First-principles data

RaLaEuZnO5 (Fmmm); r2SCAN; shortest Zn–O bond length: 1.95 Å; shortest Eu–O bond length: 2.29 Å; shortest La–O bond length: 2.36 Å; shortest Ra–O bond length: 2.91 Å
Zr2Pt9Au (P4/mmm); r2SCAN; shortest Zr–Pt bond length: 2.77 Å; first-neighbor distance r(Pt–Pt): 2.82 Å; shortest Pt–Au bond length: 2.83 Å
SrCuGe3 (I4mm); r2SCAN; shortest Cu–Ge bond length: 2.44 Å; shortest Sr–Ge bond length: 3.31 Å
Rb3LiTl2I6 (C2/m); r²SCAN+rVV10; shortest Li–I bond length: 3.15 Å; shortest Tl–I bond length: 3.47 Å; shortest Rb–I bond length: 3.56 Å
RuIr3O8 (Immm); r2SCAN; shortest Ru–O bond length: 1.95 Å; shortest Ir–O bond length: 1.96 Å
NaInSe2 (R-3m); r2SCAN; shortest In–Se bond length: 2.78 Å; shortest Na–Se bond length: 3.01 Å
Co(H2PO4)2·2H2O (P2_1/c); r²SCAN+U+rVV10; shortest H–O bond length: 0.99 Å; shortest P–O bond length: 1.51 Å; shortest Co–O bond length: 2.10 Å
Hf2ZnAs (P2_1/m); r2SCAN; shortest Zn–As bond length: 2.52 Å; shortest Hf–Zn bond length: 2.68 Å; shortest Hf–As bond length: 2.72 Å